DFT results

Br₂Cl₄PdTl₂ in I4/mmm, No. 139
functional: HSE06 hybrid DFT
unit-cell volume (Z = 2): 519.8 Å³

O₃₂Si₈SrZn₁₅ in P1, No. 1
functional: r2SCANh
unit-cell volume: 707.3 Å³
number of atoms in the cell: 56

HfO₁₆Ti₆Zr in P1, No. 1
functional: GFN1-xTB (tight binding)
unit-cell volume (24 atoms): 264.9 Å³

Ba₂SSe₅Y₄ in C2/m, No. 12
functional: SevenNet-l3i5 (machine-learned potential)
unit-cell volume: 650.1 Å³
number of atoms in the cell: 24